Calculations on an Al-on-Hf substitution (Al(Hf)) in BaHfF₆ (barium hafnium fluoride) [Cmme, No. 67] with r2SCAN with HSE06 band edges (remark: further charges may be stable) yield a FWHM at 300 K of the luminescence from electron capture by a centre of charge 0 of 0.96 eV.